DFT results

MgTiNi2Sn2 (R3m) by DFT-r2SCAN → hull distance 64 meV atom⁻¹, atomization energy per atom 4.07 eV/atom, total DOS at the Fermi energy 0.68 per eV per atom, γ_band 9.66 mJ/(mol K²), crystallographic density D_x 6.58 g cm⁻³, ΔE_f with SOC -0.363 eV/atom
Rh₂Pd₂Pt (Cmcm) by DFT-r2SCAN → hull distance 17 meV atom⁻¹, atomization energy per atom 4.96 eV/atom, total DOS at the Fermi energy 1.50 per eV per atom, γ_band 17.65 mJ/(mol K²), crystallographic density D_x 14.05 g cm⁻³, ΔE_f with SOC -0.010 eV/atom
Sc₂Ir (Pnma) by DFT-r2SCAN → hull distance 25 meV atom⁻¹, atomization energy per atom 5.89 eV/atom, total DOS at the Fermi energy 1.24 per eV per atom, γ_band 8.79 mJ/(mol K²), crystallographic density D_x 7.83 g cm⁻³, ΔE_f with SOC -0.827 eV/atom
MnP-type iron monoarsenide(0 0 1) slab (FeAs) (Pnma), 5.9 Å thin film by PBEsol+DMFT (remark: not the ground state) → γ 29.62 mJ/(mol K²)
V₄O₉ (Pnma) by DFT-r2SCAN → hull distance 7 meV atom⁻¹, atomization energy per atom 5.96 eV/atom, total DOS at the Fermi energy 0.11 per eV per atom, γ_band 3.4 mJ/(mol K²), crystallographic density D_x 3.85 g cm⁻³ [experiment: density = 3.77 g/cm³ (orthorhombic, X-ray density)]
NiCu (Cm) by DFT-r2SCAN → hull distance 65 meV atom⁻¹, atomization energy per atom 4.21 eV/atom, total DOS at the Fermi energy 0.80 per eV per atom, γ_band 3.76 mJ/(mol K²), crystallographic density D_x 9.28 g cm⁻³
TiAl3-type VPt₃, -1.2% biaxial strain parallel to (001) by PBEsol+DMFT → γ 17.136 mJ/(mol K²)
LaNiCuSi2 (P4/nmm) by PBEsol+DMFT → γ 4.550 mJ/(mol K²)
TaMoN (P4/nmm) by PBEsol+DMFT → γ 1.779 mJ/(mol K²)
ReBr₂Cl₃ (P-1) by r²SCAN+rVV10 → hull distance 0.0 meV atom⁻¹, atomization energy per atom 3.14 eV/atom, total DOS at the Fermi energy 0.49 per eV per atom, γ_band 6.96 mJ/(mol K²), crystallographic density D_x 4.84 g cm⁻³, ΔE_f with SOC -0.654 eV/atom
RuBiSe (P2₁/c) by DFT-PBEsol → lowest zone-center optical phonon frequency (negative if imaginary) 69.53 1/cm, α_V/3 (300 K) 7.582 ×10⁻⁶ K⁻¹, Grüneisen coefficient at a temperature of 300 K 1.487, heat capacity at room temperature under constant pressure 71.16 J/(mol K), entropy at 298.15 K 99.84 J/(mol K)
Co₄InAs₃ (Imm2) by DFT-r2SCAN → hull distance 74 meV atom⁻¹, atomization energy per atom 3.87 eV/atom, total DOS at the Fermi energy 0.36 per eV per atom, γ_band 6.80 mJ/(mol K²), crystallographic density D_x 8.52 g cm⁻³
Nb₂Ir₉Cu (P4/mmm) by DFT-r2SCAN → hull distance 61 meV atom⁻¹, atomization energy per atom 7.14 eV/atom, total DOS at the Fermi energy 0.72 per eV per atom, γ_band 20.3 mJ/(mol K²), crystallographic density D_x 18.91 g cm⁻³, ΔE_f with SOC -0.392 eV/atom
Ti5CrIn2 (I4/mcm), double counting: fixed, bands: pbesol, kelvin: 600 by PBEsol+DMFT at 600 K with a fixed double counting → spectral weight on magnetic ions normalised to the total at the poorer edge of the DMFT energy gap, assigned 0 if there is no gap or a broad band sets it 0.00 %, electronic heat capacity coefficient by DMFT 27.2 mJ/(mol K²)
WNiRh₂ (Pmmn) by DFT-r2SCAN → hull distance 0.0 meV atom⁻¹, atomization energy per atom 6.10 eV/atom, total DOS at the Fermi energy 0.68 per eV per atom, γ_band 6.40 mJ/(mol K²), crystallographic density D_x 13.96 g cm⁻³, ΔE_f with SOC -0.221 eV/atom
Ti3Ir2Zn (P4/mmm) by DFT-r2SCAN → hull distance 72 meV atom⁻¹, atomization energy per atom 5.64 eV/atom, total DOS at the Fermi energy 0.88 per eV per atom, γ_band 12.42 mJ/(mol K²), crystallographic density D_x 10.95 g cm⁻³, ΔE_f with SOC -0.670 eV/atom